Calculations on orthorhombic lanthanum aluminate (#74) with hybrid DFT (HSE06) yield a theoretical band gap of 5.13 eV. Measurements on LaAlO3 (perovskite, R-3c) find a band gap of 5.6 eV. With hybrid DFT (HSE06), we obtain for monoclinic GdAsO3 (#14) a theoretical band gap of 3.95 eV. With an optimally tuned hybrid, we obtain for rhombohedral AlSi3C3N (#160) a theoretical band gap of 2.62 eV. Calculations on Ga5Al3Sb4As4 (Amm2) (+3% uniaxial strain along [100]) with SCAN yield a theoretical band gap of 0.26 eV. With hybrid DFT (HSE06), we obtain for monoclinic BaAg2GeSe2S2 (#5) a theoretical band gap of 1.24 eV. With DFT (r2SCAN), we obtain for tetragonal sodium lanthanum titanate (#123) (-0.8% axial strain in the [110] direction) a theoretical band gap of 2.42 eV. With hybrid DFT (HSE06), we obtain for tetragonal Ni7GeSb2P2 (#139) a theoretical band gap of 0.00 eV. Calculations on orthorhombic Nb3Rh3Pt2 (#47) with DFT (r2SCAN) yield a theoretical band gap of 0.00 eV. With DFT (r2SCAN), we obtain for tetragonal NaBa4Cd3 (#123) a theoretical band gap of 0.00 eV. With hybrid DFT (HSE06), we obtain for Mg2Al2Po5 (P-3m1) (remark: without spin-orbit coupling) a theoretical band gap of 0.24 eV. With hybrid DFT (HSE06), we obtain for rhombohedral NaBa3US6 (#167) a theoretical band gap of 2.72 eV. Calculations on triclinic Li2InAlS2TeSe (#1) with TPSSh yield a theoretical band gap of 2.88 eV. With hybrid DFT (HSE06), we obtain for Ca3Ga2Sn3O12 (I41/acd) a theoretical band gap of 3.94 eV. Calculations on monoclinic C12H9ClN2O4S (#9) with hybrid DFT (HSE06) yield a theoretical band gap of 3.06 eV. With hybrid DFT (HSE06), we obtain for tetragonal Bi2NiO6 (#136) a theoretical band gap of 0.57 eV. With hybrid DFT (HSE06), we obtain for tetragonal BaPd2GeSe4 (#121) a theoretical band gap of 0.00 eV.